Simulation summary

1. Fe2TmB2 in I4/mmm, no. 139: r²SCAN average QTAIM charge of Tm 1.65 e, average QTAIM charge of Fe 0.11 e, average QTAIM charge of B -0.94 e
2. Sn4Ir2Sc5 in Pbam, no. 55: r²SCAN average QTAIM charge of Sc 1.46 e, average QTAIM charge of Ir -1.91 e, average QTAIM charge of Sn -0.87 e
3. Sc2Ti2O5S2 in I4/mmm: r²SCAN average QTAIM charge of Sc 1.98 e, average QTAIM charge of Ti 2.33 e, average QTAIM charge of O -1.24 e, average QTAIM charge of S -1.21 e
4. Ag4Sc3Ge2 in P-62m, no. 189: r²SCAN average QTAIM charge of Sc 1.59 e, average QTAIM charge of Ag -0.58 e, average QTAIM charge of Ge -1.24 e
5. C24H18CuN2O8 in P-1: r2SCAN+rVV10 average QTAIM charge of N -1.32 e, average QTAIM charge of H 0.21 e, average QTAIM charge of Cu 1.20 e, average QTAIM charge of C 0.31 e, average QTAIM charge of O -1.23 e
6. C15H11NO4 in P-1, no. 2: r2SCAN+rVV10 average QTAIM charge of C 0.29 e, average QTAIM charge of H 0.19 e, average QTAIM charge of O -1.25 e, average QTAIM charge of N -1.38 e
7. ThBaTl2I8 in P2/m, no. 10: r2SCAN+rVV10 average QTAIM charge of Tl 0.61 e, average QTAIM charge of Ba 1.52 e, average QTAIM charge of Th 2.25 e, average QTAIM charge of I -0.62 e
8. Hf2Cr4Ge5 in Ibam: r²SCAN average QTAIM charge of Hf 1.43 e, average QTAIM charge of Cr 0.63 e, average QTAIM charge of Ge -1.07 e
9. Y2Ag3Ga in Pmm2: r²SCAN average QTAIM charge of Y 1.68 e, average QTAIM charge of Ag -0.89 e, average QTAIM charge of Ga -0.68 e
10. CeK2Cl8 in C2/m, no. 12: r2SCAN+rVV10 average QTAIM charge of K 0.88 e, average QTAIM charge of Ce 2.22 e, average QTAIM charge of Cl -0.50 e
11. TiWB in Fmmm: r²SCAN average QTAIM charge of Ti 1.29 e, average QTAIM charge of W 0.00 e, average QTAIM charge of B -1.29 e
12. MgRuB2 in Pnma: r²SCAN average QTAIM charge of Mg 1.67 e, average QTAIM charge of Ru -0.51 e, average QTAIM charge of B -0.58 e
13. Sc2BaSi3O10 in P21/m, no. 11: r²SCAN average QTAIM charge of Ba 1.66 e, average QTAIM charge of Sc 2.17 e, average QTAIM charge of Si 3.32 e, average QTAIM charge of O -1.60 e
14. SnIn2FeO6 in P1, no. 1: r2SCAN+U average QTAIM charge of Fe 1.48 e, average QTAIM charge of In 1.96 e, average QTAIM charge of Sn 2.52 e, average QTAIM charge of O -1.32 e
15. Sc3Ru2Ga4 in C2/m: r²SCAN average QTAIM charge of Sc 1.52 e, average QTAIM charge of Ru -1.32 e, average QTAIM charge of Ga -0.48 e
16. SnY2Te in P4/mmm, no. 123: r2SCAN+rVV10 average QTAIM charge of Y 1.66 e, average QTAIM charge of Sn -1.84 e, average QTAIM charge of Te -1.48 e
17. CuHBS3O12 in P-1, no. 2: r2SCAN+U average QTAIM charge of Cu 1.42 e, average QTAIM charge of H 0.69 e, average QTAIM charge of B 2.46 e, average QTAIM charge of S 4.09 e, average QTAIM charge of O -1.40 e
18. PdSc6Se3S2 in C2/m: r²SCAN average QTAIM charge of Pd -1.96 e, average QTAIM charge of Sc 1.62 e, average QTAIM charge of Se -1.47 e, average QTAIM charge of S -1.66 e
19. C32H30Fe2N4O2 in P-1, no. 2: r2SCAN+rVV10 average QTAIM charge of N -0.83 e, average QTAIM charge of H 0.07 e, average QTAIM charge of Fe 0.83 e, average QTAIM charge of C 0.06 e, average QTAIM charge of O -1.20 e
20. C10H16Br2N2O2S in P-1, no. 2: r2SCAN+rVV10 average QTAIM charge of C 0.39 e, average QTAIM charge of H 0.10 e, average QTAIM charge of O -1.24 e, average QTAIM charge of N -1.27 e, average QTAIM charge of S 0.38 e, average QTAIM charge of Br -0.43 e
21. Ru3LaBa4O12 in C2/m, no. 12: r²SCAN average QTAIM charge of Ba 1.62 e, average QTAIM charge of La 2.10 e, average QTAIM charge of Ru 1.84 e, average QTAIM charge of O -1.18 e
22. Sr2Cs3Br7 in I4/mmm, no. 139: r2SCAN+rVV10 average QTAIM charge of Cs 0.88 e, average QTAIM charge of Sr 1.56 e, average QTAIM charge of Br -0.82 e
23. EuMgH4 in Cmc21: r²SCAN average QTAIM charge of Eu 1.47 e, average QTAIM charge of Mg 1.65 e, average QTAIM charge of H -0.78 e
24. Pd3Gd in Pm-3m, no. 221: r²SCAN average QTAIM charge of Gd 1.57 e, average QTAIM charge of Pd -0.52 e